## tetragonal Y2SbO2 (space group No. 139)
r2SCAN meta-GGA results
unit cell volume (Z = 2): 196.2 Å³

## hexagonal BaAg2Ga3 (space group No. 191)
PET-MAD-S 1.6 (machine-learned potential) results
unit cell volume (6 atoms): 129.2 Å³

## CsRbNiF6 (space group F-43m)
MACE-MPA-0 (machine-learned potential) results
unit cell volume (36 atoms): 700.7 Å³
volume per atom: 19.46 Å³

## trigonal AlSBr (space group No. 156)
r²SCAN+D3(BJ) results
unit cell volume: 65.40 Å³
number of atoms in the cell: 3

## tetragonal ThAl3 (space group No. 139)
r2SCAN meta-GGA results
unit cell volume (Z = 2): 176.5 Å³

## rhombohedral HgZn6Te7 (space group No. 160)
Stillinger-Weber (force field) results
unit cell volume (hexagonal axes, 42 atoms): 1222 Å³

## cubic SiC7 (space group No. 215)
DFT (PBE) results
unit cell volume (Z = 1): 55.47 Å³
volume per atom: 6.933 Å³

## CdAs2PbO6 (space group R3)
DFT-LDA results
unit cell volume (hexagonal axes): 448.3 Å³
number of formula units Z: 3

## AgInSn (space group Ima2)
r2SCAN meta-GGA results
unit cell volume (12 atoms): 276.0 Å³

## rhombohedral Sb2CS (space group No. 160)
DFT (PBEsol) results
unit cell volume (hexagonal axes, 12 atoms): 242.3 Å³

## YAl3N4 (space group C2/m)
DFT-LDA results
unit cell volume: 156.2 Å³
number of formula units Z: 2
volume per atom: 9.764 Å³

## Nb2N (space group R-3m)
DFT (PBEsol) results
unit cell volume (hexagonal axes): 120.3 Å³
number of formula units Z: 3

## hexagonal Na2AgAuSe2 (space group No. 187)
r2SCAN meta-GGA results
unit cell volume (6 atoms): 136.2 Å³

## orthorhombic ScNiSi2 (space group No. 63)
DFT (PBE) results
unit cell volume: 239.4 Å³
number of atoms in the cell: 16
volume per atom: 14.96 Å³

## trigonal Sc2InGaSe6 (space group No. 164)
DFT (PBE) results
unit cell volume: 266.8 Å³
number of formula units Z: 1
volume per atom: 26.68 Å³

## tetragonal SrIrFeB2 (space group No. 119)
r²SCAN+rVV10 results
unit cell volume (Z = 2): 152.5 Å³

## Ag2Pt(NH3)4(C2O4)2 (space group P21/c)
r²SCAN+rVV10 results
unit cell volume: 608.8 Å³
number of formula units Z: 2

## triclinic ThWO5 (space group No. 2)
r²SCANh results
unit cell volume: 189.3 Å³
number of atoms in the cell: 14

## Co2OS (space group R3m)
DFT (PBE) results
unit cell volume (hexagonal axes, Z = 3): 134.1 Å³
volume per atom: 11.17 Å³

## tetragonal Pa2N2Po (space group No. 139)
r2SCAN meta-GGA results
unit cell volume: 204.2 Å³
number of atoms in the cell: 10
volume per atom: 20.42 Å³

## trigonal iron diiodide (space group No. 164)
rev-vdW-DF2 results
unit cell volume: 89.94 Å³
number of atoms in the cell: 3

## monoclinic Ta3N3SeS2 (space group No. 12)
B3LYP results
unit cell volume (Z = 4): 869.8 Å³

## triclinic BeAg2SiTe3S (space group No. 1)
HSE06 hybrid DFT results
unit cell volume: 204.9 Å³
number of atoms in the cell: 8

## rhombohedral Hg5Sn3Se8 (space group No. 166)
r2SCAN meta-GGA results
unit cell volume (hexagonal axes, 48 atoms): 1182 Å³